DFT results

## NaZn5 [P6/mmm]
DFT (r2SCAN) results
Zn 3d PDOS per atom integrated over occupied states: 10
occupied Zn 3d band center relative to the Fermi level: -7.80 eV

## C13H9AuCl3N [P-1, #2]
r2SCAN + SOC results
r²SCAN energy gap with spin-orbit interaction: 1.45 eV

## TiSc2N2 [P-3m1, #164]
r2SCAN+D4 results
mean atomic volume: 13.0 Å^3/atom

## Sr2Al3Sn [R-3m]
hybrid DFT (HSE06) results
remark: doubtful: it includes the strain energy of another functional's geometry
enthalpy of formation: -0.34 eV per atom

## TmMnO3 (thulium manganite) [Pnma, #62]
DFT (r2SCAN) results
remark: 4f moments left out
magnetization M: 0.00 μB/atom

## ZnSc2 [Pnma, #62]
DFT (r2SCAN) results
ε″ (interband, 0.5 eV): 46
ε″ (interband, 0.75 eV): 46
ε″ (interband, 1 eV): 43
ε″ (interband, 1.25 eV): 34
ε″ (interband, 1.5 eV): 27
ε″ (interband, 2 eV): 15

## AlSr3PO3 [P63/mmc, #194]
DFT (r2SCAN) results
enthalpy of formation: -2.45 eV per atom

## Yb2Ga [Pnma]
DFT (r2SCAN) results
single-crystal elastic constant C11: 38.5 GPa
single-crystal elastic constant C12: 31.2 GPa
single-crystal elastic constant C13: 22.6 GPa
single-crystal elastic constant C22: 78.1 GPa
single-crystal elastic constant C23: 28.6 GPa
single-crystal elastic constant C33: 80.4 GPa

## Al2AsP [I-42d, #122], temperature: 300 K
DFT (r2SCAN) results
cubic-to-harmonic force ratio in percent at classical thermal displacements: 16
percent of heat-carrying phonon scattering due to four-phonon processes: 6
wave-like tunneling share of κ_L in percent: 0.00

## AgErGe [P-62m, #189]
r2SCAN + SOC results
remark: The undoped crystal's own electrons and holes change the coefficient by 10 μV/K or more up to 10²⁰ per cm³ at 300 K, up to 10²¹ at 600 K and up to 10²¹ at 900 K, and the second set's often at heavier doping and lower temperature too. Those values, of which some even have their sign reversed, hang on the overlap, and on giving electrons and holes the same relaxation time. r2SCAN can close a real gap. In the DFT code and without spin-orbit coupling, HSE06 gives these bands no gap
S_undoped(300 K) with DOS scattering: -19 uV/K
S_undoped(600 K) with DOS scattering: -20 uV/K
S_undoped(900 K) with DOS scattering: -14 uV/K

## CeNa6O5 [I4mm, #107], temperature: 300 K
DFT (r2SCAN) results
cubic-to-harmonic force ratio in percent at classical thermal displacements: 19
percent of heat-carrying phonon scattering due to four-phonon processes: 12
wave-like tunneling share of κ_L in percent: 24

## Tl3B3S10 [P-1, #2], (101) surface, top layer Tl, then 2 Tl, from the bulk band edges
DFT (r2SCAN) results
surface ionization energy: 5.14 eV

## TaCu3Te3S [R3m, #160]
r2SCAN+rVV10 results
rigidity modulus: 26.3 GPa
modulus of elasticity: 64.9 GPa
ν: 0.23
ρ: 6.70 g/cm³
K: 39.9 GPa
elastic anisotropy index Aᵁ: 0.10

## Al3Ac2Si [Pmm2, #25]
DFT (r2SCAN) results
reflectance dip wavelength: 530 nm
R at the reflectance dip: 46 %

## n = 2 Ruddlesden–Popper Ti2Sr3O7, electrons as charge carriers
r2SCAN + SOC results
thermoelectric power (TEP) at room temperature with doping of 1e+18 per cubic centimetre: -524 uV/K
thermoelectric power (TEP) at room temperature with doping of 1e+19 per cubic centimetre: -326 uV/K
thermoelectric power (TEP) at room temperature with doping of 1e+20 per cubic centimetre: -146 uV/K
thermoelectric power (TEP) at room temperature with doping of 1e+21 per cubic centimetre: -27 uV/K

## CoV [Pm-3m, #221]
DFT (r2SCAN) results
enthalpy of formation: -0.15 eV per atom